Computed values

crystal & symmetry & functional & electronic dielectric permittivity ε$_{el}$ (r2SCAN meta-GGA) & observed \\
\hline
TiO$_2$ & P3$_1$21, #152 & r²SCAN & 3.53 & TiO2 (rutile, P42/mnm): electronic permittivity 7.37 (weighted mean over directions) \\
La3BiO4Se3 & Amm2 & r²SCAN & 7.77 & - \\
KAgZrSeS$_2$ & P2$_1$/m, #11 & r²SCAN & 6.34 & - \\
TlIn$_2$P$_3$S$_{12}$ & C2, #5 & r²SCAN & 5.73 & - \\
MgGa$_2$GeN$_4$ & Pmn2$_1$, #31 & r²SCAN & 5.04 & - \\
Be$_2$SnP$_2$Se & I$\bar{4}$m2, #119 & r²SCAN & 8.07 & - \\
HfSe$_2$ & P$\bar{3}$m1, #164 & r²SCAN & 10.64 & electronic permittivity 8.05 (in the basal plane, infrared reflectivity) \\
Li$_2$HgSiTe$_4$ & I$\bar{4}$2m, #121 & r²SCAN & 7.68 & - \\
Zn$_4$GeTe$_5$ & Imm2, #44 & r²SCAN & 9.07 & - \\
zinc-blende AlP & F$\bar{4}$3m, #216 & r²SCAN & 7.33 & electronic permittivity 7.54 \\
BeAlSiO$_3$N & P2$_1$/m, #11 & r²SCAN & 3.01 & - \\
chalcopyrite CuGaS$_2$ & - & r²SCAN & 7.39 & electronic permittivity 6.15 (chalcopyrite) \\